First-principles data

Compound; Space group; Theory; Result
3R-Nb2CS2; -; rev-vdW-DF2; "volume of the unit cell (hexagonal axes) 236.6 Å³; number of atoms in the cell 15"
Rb2SrU2O7; I4/mmm, no. 139; r²SCAN+U; "unit cell volume 430.1 Å³; number of atoms in the cell 24"